DFT results

Crystal  Symmetry  Method  Energy above the hull (EAH) [meV/atom]  Atomisation energy per atom [eV per atom]  Density of states at the Fermi level [per eV per atom]  Bare Sommerfeld coefficient [mJ/(mol K²)]  Theoretical density [g/cm³]  DFT+SOC formation energy [eV per atom]
MgPd3Au2  Cmmm  DFT (r2SCAN)  0.0  3.89  0.32  4.56  12.82  -0.419
Ca3Pd2Au9  Immm  DFT (r2SCAN)  26  3.78  0.34  11.1  12.23  -0.554
Ir3Zn  Imm2  DFT (r2SCAN)  0.0  5.83  0.44  4.16  18.99  -0.117
ZrAuSn2  P4/nmm  DFT (r2SCAN)  59  4.28  0.46  4.36  10.15  -0.379